r²SCAN+rVV10 predicts that Ge$_{4}$SiS$_{6}$ (space group No. 9) has a volume of the unit cell (44 atoms) of 1041 Å³ and a volume per atom of 23.66 Å³. LDA gives ScGaAl3As5 (space group Imm2) a volume of the unit cell (20 atoms) of 464.2 Å³. PBE predicts that cation-ordered orthorhombic zinc titanium nitride has a volume of the unit cell of 195.8 Å³ and a number of atoms in the cell of 16. PBEsol gives HfZrPbSnO$_{6}$ (space group No. 44) a volume of the unit cell (Z = 2) of 282.8 Å³. PBEsol predicts that NdRbS$_{2}$ (space group No. 166) has a volume of the unit cell (hexagonal axes, Z = 3) of 336.1 Å³. r²SCAN predicts that Zr2VRe3 (space group P63/mmc) has a volume of the unit cell (12 atoms) of 205.8 Å³ and a volume per atom of 17.15 Å³. r²SCAN+rVV10 predicts that Zr6BSi2 (space group P-62m) has a volume of the unit cell (Z = 1) of 167.4 Å³. SOGGA11 predicts that GaTl$_{2}$La$_{3}$ (space group No. 164) (remark: doubtful: the cell isn't fully relaxed) has a volume of the unit cell of 180.1 Å³ and a number of formula units Z of 1. r²SCAN predicts that Sn$_{2}$PbS$_{3}$ (space group No. 164) has a volume of the unit cell of 151.5 Å³ and a number of formula units Z of 1. r²SCAN+D3(BJ) gives Pt$_{2}$SnO$_{6}$ (space group No. 12) a volume of the unit cell of 218.3 Å³ and a number of atoms in the cell of 18. r²SCAN predicts that AlNb$_{2}$Sc$_{2}$C$_{2}$Cl (space group No. 187) has a volume of the unit cell (8 atoms) of 118.9 Å³ and a volume per atom of 14.86 Å³. rev-vdW-DF2 gives W4GeSi7 (space group P4mm) a volume of the unit cell of 165.9 Å³ and a number of formula units Z of 1. PBE gives Sr2HfSnO6 (space group Fm-3m) a volume of the unit cell of 560.5 Å³ and a number of atoms in the cell of 40. r²SCAN gives AlTcTi$_{2}$ (space group No. 123) a volume of the unit cell of 61.72 Å³ and a number of atoms in the cell of 4. HSE03 gives WAlSe4 (space group Cmmm) a volume of the unit cell (12 atoms) of 268.8 Å³. r²SCAN+U gives copper metasilicate (space group No. 55) a volume of the unit cell (Z = 8) of 458.4 Å³ and a volume per atom of 11.46 Å³.